{"compound": "Cs2TcO3F3", "space_group": "R3m", "method": "DFT (r2SCAN)", "hole self-trapping energy [eV]": 1.34, "self-trapped hole level depth [eV]": 3.54}